Computed values

r2SCAN meta-GGA gives Cd2HgZrLi2 (No. 123) a conventional cell volume of 113.3 Å³ and a number of atoms in the cell of 6.

r2SCAN meta-GGA gives Ca2Hf3O8 (C2/m) a conventional cell volume (Z = 2) of 366.0 Å³.

DFT (PBEsol) predicts that cubic Laves phase Rh2Eu has a conventional cell volume of 423.0 Å³, a number of atoms in the cell of 24 and a volume per atom of 17.63 Å³.

r2SCAN+U+rVV10 predicts that WMn2O7 (No. 2) has a conventional cell volume (80 atoms) of 801.6 Å³.

TM gives Sr2IrGe (R3m) a conventional cell volume (hexagonal axes) of 385.0 Å³ and a number of formula units Z of 3.

r2SCAN meta-GGA gives L21 InAu2Sc a conventional cell volume of 305.9 Å³ and a number of atoms in the cell of 16.

r2SCAN+rVV10 predicts that Ti2CBi (C2/m) has a conventional cell volume (Z = 18) of 1251 Å³.

DFT (PBE) predicts that Cu6AlGa (Pmm2) has a conventional cell volume of 100.9 Å³ and a number of formula units Z of 1.

r2SCAN+rVV10 predicts that SnGeTeSe (R3m) has a conventional cell volume (hexagonal axes, 12 atoms) of 361.1 Å³ and a volume per atom of 30.09 Å³.

r2SCAN meta-GGA predicts that Al4GaFe5 (No. 123) has a conventional cell volume of 127.9 Å³, a number of atoms in the cell of 10 and a volume per atom of 12.79 Å³.

r2SCAN+U predicts that UTl2RbCl6 (No. 146) has a conventional cell volume (hexagonal axes, Z = 3) of 1094 Å³ and a volume per atom of 36.46 Å³.

MEAM (force field) gives Co7Mn6 (No. 166) a conventional cell volume (hexagonal axes) of 457.2 Å³ and a number of formula units Z of 3.

DFT (PBEsol) gives SnCr2Ag2S6 (No. 15) a conventional cell volume (44 atoms) of 946.3 Å³.

r2SCAN+rVV10 gives RhZn2Al6 (P-62m) a conventional cell volume of 136.1 Å³ and a number of formula units Z of 1.

DFT-LDA predicts that Hg2MgSe3 (No. 8) has a conventional cell volume of 644.8 Å³ and a number of formula units Z of 4.

r2SCAN meta-GGA predicts that Zn3CdMg3O7 (No. 160) has a conventional cell volume (hexagonal axes, 42 atoms) of 522.0 Å³.

r2SCAN meta-GGA predicts that GaMg3Sr2 (No. 166) has a conventional cell volume (hexagonal axes) of 514.4 Å³, a number of atoms in the cell of 18 and a volume per atom of 28.58 Å³.

r2SCAN+U predicts that K3Li6BaMn2O8 (C2/c) has a conventional cell volume of 1030 Å³, a number of formula units Z of 4 and a volume per atom of 12.87 Å³.

MACE-MPA-0 (machine-learned potential) predicts that Ti2LaLiO6 (No. 123) has a conventional cell volume of 118.6 Å³ and a number of formula units Z of 1.

DFT (PBE) predicts that TiVSi2 (No. 47) has a conventional cell volume of 55.05 Å³ and a number of atoms in the cell of 4.

PET-MAD-S 1.6 (machine-learned potential) gives CuAlSSe (R3m) a conventional cell volume (hexagonal axes) of 240.8 Å³, a number of formula units Z of 3 and a volume per atom of 20.07 Å³.

DFT (PBE) predicts that Pd3Pt3Fe2 (No. 115) has a conventional cell volume of 118.3 Å³ and a number of atoms in the cell of 8.

DFT (PBEsol) predicts that WMoRh2 (Pmm2) has a conventional cell volume (4 atoms) of 57.37 Å³.

DFT-LDA predicts that NiRuNbSi2 (No. 119) has a conventional cell volume (Z = 2) of 133.7 Å³ and a volume per atom of 13.37 Å³.

DFT (PBEsol) predicts that AuCuPd4 (No. 12) has a conventional cell volume of 175.0 Å³ and a number of atoms in the cell of 12.

HSE06 hybrid DFT predicts that SnSi2O6 (C2/c) has a conventional cell volume (72 atoms) of 907.2 Å³ and a volume per atom of 12.60 Å³.

r2SCAN+SOC gives CaSrBa2Sb2 (No. 115) a conventional cell volume of 234.4 Å³ and a number of atoms in the cell of 6.

PET-OMAD-S (machine-learned potential) predicts that Si3Ge (No. 156) has a conventional cell volume of 82.36 Å³ and a number of atoms in the cell of 4.

PET-OMat-S (machine-learned potential) predicts that MnWTa2 (No. 225) has a conventional cell volume (16 atoms) of 253.1 Å³.

DFT (PBE) gives InRbTe2 (No. 15) a conventional cell volume (16 atoms) of 703.4 Å³.

DFT (PBEsol) predicts that SnGeO4 (No. 109) has a conventional cell volume of 260.1 Å³, a number of atoms in the cell of 24 and a volume per atom of 10.84 Å³.

DFT (PBEsol) gives ScNbO4 (I41md) a conventional cell volume of 282.5 Å³, a number of formula units Z of 4 and a volume per atom of 11.77 Å³.